{"compound": "BeCu2", "space_group": "I4/mmm, tetragonal", "method": "AM05", "lowest Γ-point phonon frequency excluding acoustic modes (imaginary reported as negative) [cm-1]": 190.5}